First-principles data

1. YGeTaO6 (space group P312), ε_biax = -2% in the (0001) plane: HSE06+BSE electron–hole binding energy of the lowest direct excitonic state 0.687 eV, EX (lowest bright state) 4.853 eV, E_onset (α = 10 μm⁻¹) 4.758 eV, reflectivity R(λ = 589 nm) 13.18 %, RI at 589 nm 2.140
2. barium aluminum tantalate (space group Fm-3m): G0W0+BSE electron–hole binding energy of the lowest direct excitonic state 0.964 eV, refractive index n at 589 nm with electron-hole interaction 2.104
3. Si2CN4 (space group Aea2), under biaxial strain of +1% in the (001) plane, other dimensions fixed: HSE06+BSE electron–hole binding energy of the lowest direct excitonic state 1.449 eV, refractive index n at 589 nm with electron-hole interaction 1.881
4. CH4N2O (space group Pnma): HSE06+BSE electron–hole binding energy of the lowest direct excitonic state 2.669 eV, EX (lowest bright state) 5.182 eV, refractive index n at 589 nm with electron-hole interaction 1.694
5. Ba2SF2 (space group P-3m1): HSE06+BSE electron–hole binding energy of the lowest direct excitonic state 0.853 eV, EX (lowest bright state) 3.718 eV, refractive index n at 589 nm with electron-hole interaction 1.995
6. Rb2MgIBr3 (space group Immm), under 1.5 GPa pressure: G0W0+BSE electron–hole binding energy of the lowest direct excitonic state 0.770 eV, EX (lowest bright state) 5.688 eV, refractive index n at 589 nm with electron-hole interaction 1.804
7. magnesium selenate (space group I-4), ε_biax = +1.5% in the (001) plane: HSE06+BSE electron–hole binding energy of the lowest direct excitonic state 2.971 eV, EX (lowest bright state) 4.700 eV, refractive index n at 589 nm with electron-hole interaction 1.565
8. Li2BaTiO4 (space group I-42m): HSE06+BSE electron–hole binding energy of the lowest direct excitonic state 1.618 eV, EX (lowest bright state) 4.917 eV, refractive index n at 589 nm with electron-hole interaction 2.022